compound & space group & system & expt. & theory & result \\
\hline
WReAl & P4/nmm & - & - & r²SCAN, harmonic, at constant volume & harmonic heat capacity at 298 K by r2SCAN 67.5 J/(mol K) \\
TlYSe$_2$ & R-3m & - & - & GGA-PBEsol & isobaric heat capacity at 300 K 99.56 J/(mol K); entropy at 298.15 K 180.36 J/(mol K); directionally averaged long-wavelength refractive index 2.943 \\
YbAuHg & P-62m & - & - & PBEsol, quasi-harmonic to first order, at constant pressure, with the electrons' part, if any & constant-pressure heat capacity at 300 K calculated with PBEsol 78.3 J/(mol K) \\
YB$_2$C & Pmma & - & - & PBEsol, quasi-harmonic to first order, at constant pressure & constant-pressure heat capacity at 300 K calculated with PBEsol 66.4 J/(mol K) \\
K$_2$PtBr$_4$ & P4/mmm & - & - & GGA-PBEsol & lowest zone-center optical phonon frequency (negative if imaginary) 47.73 cm-1; linear CTE α$_{avg}$ (300 K) 46.70 ×10⁻⁶ K⁻¹; linear thermal expansion coefficient perpendicular to the c axis at 300 K 31.15 ×10⁻⁶ K⁻¹; c-axis coefficient of thermal expansion (CTE) at 300 K 77.82 ×10⁻⁶ K⁻¹; macroscopic Grüneisen parameter at 300 K 1.403; isobaric heat capacity at 300 K 179.76 J/(mol K) \\
fluorite-type SrCl$_2$ & - & pressurized to 0.5 GPa & SrCl2 (CaF2 type, Fm-3m) at ambient pressure: standard entropy 27.45 cal/(mol K) (298 K); SrCl2 (Fm-3m) at ambient pressure: linear thermal expansion coefficient 24.2 10⁻⁶/K (300 K, smoothed values, cast specimen, fused quartz push-rod dilatometry); SrCl2 (α, Fm-3m) at ambient pressure: heat capacity 18.07 cal/(mol K) (298 K) & GGA-PBEsol & lowest zone-center optical phonon frequency (negative if imaginary) 146.1 cm-1; linear CTE α$_{avg}$ (300 K) 21.25 ×10⁻⁶ K⁻¹; macroscopic Grüneisen parameter at 300 K 1.771; isobaric heat capacity at 300 K 74.31 J/(mol K); entropy at 298.15 K 112.44 J/(mol K) \\
LiPtAl$_2$ & Fm-3m & - & - & PET-OMAD-S (machine-learned potential) & lowest zone-center optical phonon frequency (negative if imaginary) 191.5 cm-1; linear CTE α$_{avg}$ (300 K) 12.33 ×10⁻⁶ K⁻¹; macroscopic Grüneisen parameter at 300 K 1.714; isobaric heat capacity at 300 K 88.08 J/(mol K); entropy at 298.15 K 101.92 J/(mol K) \\
OsAl & Pm-3m & - & - & GGA-PBEsol & linear CTE α$_{avg}$ (300 K) 7.183 ×10⁻⁶ K⁻¹; macroscopic Grüneisen parameter at 300 K 1.972; isobaric heat capacity at 300 K 45.82 J/(mol K); entropy at 298.15 K 55.34 J/(mol K) \\